formula & symmetry & theory & result & measured \\
\hline
CaAl2Si2-type BaCd$_2$As$_2$ & - & GGA-PBEsol & polycrystalline shear modulus in the Voigt-Reuss-Hill approximation 28.33 GPa; Young's modulus (Voigt–Reuss–Hill average) 71.84 GPa; C$_{11}$ 98.89 GPa; C$_{12}$ 31.18 GPa; C$_{13}$ 29.92 GPa & - \\
SiO$_2$ (silica) & I-42d, #122 & r²SCAN & shear modulus 32 GPa; E 68 GPa & SiO2 (amorphous): Young's modulus = 73 GPa (bulk); SiO2 (amorphous, fused silica): shear modulus = 31.2 GPa (listed as c44 of the isotropic solid) \\